DFT results

| Formula | Functional | Remark | Calculated energy gap of the insulator [eV] |
|---|---|---|---|
| a-Al₂Mg₂O₅ in contact with GaN | dielectric-dependent PBE0 | a learned potential made the glass | 6.59 |
| a-Si₀.₈La₀.₂O₁.₃₈N₀.₃₅ in contact with 4H-SiC | dielectric-dependent PBE0 | a learned potential made the glass | 6.54 |
| a-Hf₀.₆Ga₀.₄O₁.₅₄N₀.₁₇ in contact with GaN | dielectric-dependent PBE0 | a learned potential made the glass | 5.040 |
| a-La₀.₉B₀.₁O₁.₅ in contact with 4H-SiC | dielectric-dependent PBE0 | a learned potential made the glass | 5.140 |
| amorphous Sc0.6Hf0.4O1.7 on 4H-SiC | dielectric-dependent PBE0 | a learned potential made the glass | 6.102 |
| a-Ti₀.₈Zr₀.₂O₁.₂₂N₀.₅₂ in contact with 4H-SiC | dielectric-dependent PBE0 | a learned potential made the glass | 3.262 |
| a-Be₀.₇Mg₀.₃O₀.₇₃N₀.₁₈ in contact with InAs | dielectric-dependent PBE0 | a learned potential made the glass; this method failed its lab check | 5.828 |
| a-Hf₀.₆Nb₀.₄O₂.₂ in contact with SiGe₃ | dielectric-dependent PBE0 | a learned potential made the glass; this method failed its lab check | 5.513 |